Calculated properties

[r²SCAN] YPdGa2 (Cmcm), (010) surface, ending in Pd over 2 Ga: tensile surface stress averaged over directions = 0.8 N/m
[r²SCAN] Ba1 O2 Se2 Sr1 Zn2 (P3m1), (11-20)-oriented surface, Ba1 O2 Se2 Sr1 Zn2-terminated, with Ba1 O2 Se2 Sr1 Zn2 beneath: tensile surface stress averaged over directions = -0.1 N/m
[r²SCAN] Nb3 Si2 (P4/mbm), (110)-oriented surface, terminated by a half-occupied layer of Nb2Si2, with Si beneath: tensile surface stress averaged over directions = 2.7 N/m
[r²SCAN] Ag2 S3 Si1 (P21/c), (001)-oriented surface, terminated by a half-occupied layer of Ag, with 2 S, Ag, S, 2 Si, S, Ag, 2 S, 2 Ag and 2 S beneath: tensile surface stress averaged over directions = -0.4 N/m